First-principles data

We ran r²SCAN+rVV10 on F-43m BP(110) on I-42d CuInTe2(110) and found that its work of separation is 0.924 J/m², its shortest distance across is 2.18 Å and its interface dipole is 0.812 eV.
We ran r²SCAN+rVV10 on I4/mmm MoSi₂(110) on R3̄c Fe₂O₃(0001) (remark: this method failed a lab check: work of separation) and found that its work of separation is 1.89 J/m².
When P63/mmc NiAs(10-11) on F-43m ZnS(110) is calculated with r²SCAN+rVV10 (remark: this method failed a lab check: work of separation), the work of separation is 0.982 J/m².
When Fm-3m HfO2(111) on P-3m1 HfS2(0001) is calculated with r²SCAN+rVV10, the work of separation is 0.447 J/m², the shortest distance across is 3.24 Å and the interface dipole is 0.710 eV.
When Fm3̄m Pd(100) on P6₃/m AcCl₃(101̄1) is calculated with r²SCAN+rVV10 (remark: this method failed a lab check: work of separation), the work of separation is 0.80 J/m².
We ran r²SCAN+rVV10 on I4₁/amd Sn(110) on Pmmn TaNi₃(100), lattice match 3 and found that its work of separation is 2.63 J/m², its shortest distance across is 2.48 Å and its contact potential is -0.466 eV.
We ran r²SCAN+rVV10 on TiN(001) bonded to ScPO₄(100) (remark: this method failed a lab check: a work of adhesion's change between two substrates) and found that its work of separation is 0.80 J/m², its work of adhesion (at most twice the metal's surface energy) is 0.80 J/m² and its contact angle is 123 degrees.
When Fd-3m HfW2(111) on Pmmn Ag3Sn(100) is calculated with r²SCAN+rVV10, the work of separation is 3.68 J/m², the shortest distance across is 2.88 Å and the contact potential is 0.66 eV.
We ran r²SCAN+rVV10 on F4̄3m BP(110) on F4̄3m BeTe(110) and found that its work of separation is 0.92 J/m², its shortest distance across is 2.03 Å and its interface dipole is 1.04 eV.
When R-3m Bi2Te2S(0001) on P63mc CdS(0001)A is calculated with r²SCAN+rVV10, the work of separation is 0.253 J/m², the shortest distance across is 3.23 Å and the interface dipole is -0.354 eV.
When Pm-3m FeCo(110) on R3m MoS2(0001) is calculated with r²SCAN+rVV10 (remark: this method failed a lab check: work of separation), the work of separation is 1.36 J/m².
We ran r²SCAN+rVV10 on Pnnm CuSe₂(010) on P4̄m2 InGaAs₂(100) [zincblende (110)] (remark: this method failed a lab check: work of separation) and found that its work of separation is 0.464 J/m².
When R3̄m RbSmSe₂(101̄1) on I4/mmm Ba₂SnO₄(001) is calculated with r²SCAN+rVV10, the work of separation is 0.341 J/m², the shortest distance across is 2.62 Å and the interface dipole is -0.279 eV.
We ran r²SCAN+rVV10 on I4mm Pb₂ZrTiO₆(110) [perovskite (100)] on I4̄2d MgGeAs₂(001) and found that its work of separation is 1.09 J/m², its shortest distance across is 2.00 Å and its interface dipole is -1.28 eV.
We ran r²SCAN+rVV10 on TiN(001) bonded to TaB(101) and found that its work of separation is 2.11 J/m², its work of adhesion (at most twice the metal's surface energy) is 2.11 J/m², its contact angle is 79 degrees and its spacing is 2.06 Å.
When Ir(111) on Sr-ended SrVO3(001) (cubic perovskite structure) is calculated with r²SCAN+rVV10 (remark: this method failed its lab check), the work of separation is 1.50 J/m², the work of adhesion (at most twice the metal's surface energy) is 1.50 J/m² and the contact angle is 119 degrees.
When Pnma CaSnO₃(010) on C2/m Al₂O₃(100) is calculated with r²SCAN+rVV10, the work of separation is 2.24 J/m², the shortest distance across is 1.88 Å and the interface dipole is -0.235 eV.
We ran r²SCAN+rVV10 on P63/mmc Ti2AlN(0001) on P-3m1 Pr2O3(0001) (remark: this method failed a lab check: work of separation) and found that its work of separation is 2.45 J/m².
When Pnma CaMnO₃(010) on P2₁/c TaON(100) is calculated with r²SCAN+rVV10, the work of separation is 2.70 J/m², the shortest distance across is 1.80 Å and the interface dipole is -0.0870 eV.
We ran r²SCAN+rVV10 on P-6m2 ZrTe(10-10) on Fm-3m MgO(100) (remark: this method failed a lab check: work of separation) and found that its work of separation is 0.34 J/m².
We ran r²SCAN+rVV10 on Cu(111) bonded to LiNbO₃(112̄0) (remark: this method failed a lab check: a work of adhesion's change between two substrates) and found that its work of separation is 0.81 J/m², its work of adhesion (at most twice the metal's surface energy) is 0.81 J/m² and its contact angle is 124 degrees.
When I4/mcm Nb₅Ge₃(110) on Ima2 Ca₂Al₂O₅(010) is calculated with r²SCAN+rVV10 (remark: this method failed a lab check: work of separation), the work of separation is 2.25 J/m².
We ran r²SCAN+rVV10 on I4/mcm Mo₅Ge₃(110) on I4/mcm Mo₅Si₃(110) and found that its work of separation is 5.35 J/m², its shortest distance across is 2.53 Å and its contact potential is -0.275 eV.
We ran r²SCAN+rVV10 on Ni(001) bonded to MgWO₄(010) (remark: this method failed a lab check: a work of adhesion's change between two substrates) and found that its work of separation is 1.01 J/m², its work of adhesion (at most twice the metal's surface energy) is 1.01 J/m² and its contact angle is 131 degrees.